DFT results

Q: What does DFT (r2SCAN) give for orthorhombic CdHg₃S₃Se (space group Amm2)?
A: The unit cell volume is 429.4 Å³, the number of formula units Z is 2 and the volume per atom is 26.84 Å³.

Q: What does DFT (r2SCAN) give for cubic CdSe (space group Fm3̄m)?
A: The volume of the conventional unit cell (8 atoms) is 184.3 Å³ and the volume per atom is 23.04 Å³.

Q: What does PET-OMAD-S (machine-learned potential) give for monoclinic Cu₂MgS₂Se₂Si (space group C2)?
A: The conventional cell volume (16 atoms) is 316.9 Å³ and the volume per atom is 19.80 Å³.

Q: What does DFT (r2SCAN) give for Li3Yb3Sb2As (space group P-62m)?
A: The unit cell volume is 208.2 Å³ and the number of formula units Z is 1.

Q: What does DFT (r2SCAN) give for cubic HfO₆PbSr₂ (space group Fm3̄m)?
A: The cell volume V is 578.2 Å³ and the number of atoms in the cell is 40.

Task: estimate the DFT (r2SCAN) result for Zn3MnSe4 (space group I-42m).
Answer: volume of the unit cell (Z = 2) 373.9 Å³

Q: What does DFT (r2SCAN) give for tetragonal AgMg₂Y₃ (space group P4/mmm)?
A: The cell volume V (Z = 1) is 157.9 Å³.

Task: estimate the DFT (r2SCAN) result for rhombohedral Mn₃Mo₃Si₂ (space group R32).
Answer: unit cell volume (hexagonal axes, 24 atoms) 322.8 Å³